DFT results

According to PBE, the Ti-Mn compound TiMn2 (Fd-3m, #227) has a net magnetic moment of 1.17 μB per formula unit.
According to r2SCAN+rVV10, Cu2ZnMn3O8 (copper zinc manganese oxide) (R-3m, #166) has a net moment of 9.00 μB/formula unit.
According to r²SCAN, WH2 (Fm-3m) has a total magnetic moment per formula unit of 0.00 μB.
According to r²SCAN, the Fe-Ni-Rh compound Fe4NiRh3 (I4/mmm, #139) has a total spin moment of 16.74 μB/formula unit.
According to rVV10, V2MoTe6 (vanadium molybdenum telluride) (P-1, #2) has a net magnetic moment of 0.29 μB per formula unit.
According to r2SCAN+rVV10, the Sc-Mn-Al-Bi compound Sc2MnAlBi (Pmc2_1, #26) (remark: the magnetic order is undecided) has a magnetic moment per formula unit of 3.02 μB.
According to rVV10, NiOF3 (C2/m, #12) (remark: another spin order may be lower) has a magnetic moment of 2.0 μB/formula unit.
According to BEEF-vdW, TlCoF6 (thallium cobalt fluoride) (R-3, #148) (remark: another spin order may be lower) has a net moment of 4.0 μB per formula unit.
At the r²SCAN level, LiWO4H (P-1, #2) shows a magnetic moment of 0.00 μB per formula unit.
At the r²SCAN level, Sc2B2O5F2 (Cmmm) shows a net moment of 0.00 μB/formula unit.
At the r²SCAN level, Cu6TaNbTe8 (copper tantalum niobium telluride) (P-4m2, #115) shows a magnetic moment of 0.00 μB per formula unit.
At the HSE06 level, Ga2MgCuSi3BN8 (Pc, #7) shows a total spin moment of 0.00 μB/formula unit.
According to rMS-RPBEl, La2FeAlC (lanthanum iron aluminum carbide) (P4/mmm, #123) (remark: another spin order may be lower) has a magnetic moment of 0.75 μB per formula unit.
At the r²SCAN level, ZrTiPdIn (P4mm) shows a total magnetic moment of 0.75 μB per formula unit.
According to r²SCAN, BaPd4Sb4 (barium palladium antimonide) (I4/m, #87) has a net moment of 0.00 μB/formula unit.
According to r²SCAN, BaAuSi (barium gold silicide) (P6_3/mmc, #194) has a total spin moment of 0.00 μB per formula unit.